Calculated properties

Q: What does r2SCAN give for Sc2IrPd (P4/mmm)?
A: The bulk modulus is 150 GPa.